r²SCAN+rVV10 gives C20H32CoN10O8 (P-1) a nearest-neighbour O–H distance of 0.98 Å, a nearest-neighbour C–H distance of 1.08 Å, a nearest-neighbour O–N distance of 1.25 Å, a nearest-neighbour C–N distance of 1.32 Å and a nearest-neighbour Co–N distance of 2.09 Å.
DFT (r2SCAN) predicts that a Rh3TmC(111) slab (Pm-3m) (top layer a half layer of C, then TmRh3) has a surface formation energy of 1.96 J m-2.